First-principles data

manganese chromium oxide (MnCrO4) (#65) by r2SCAN+U → unit cell volume 112.9 Å³, number of formula units Z 2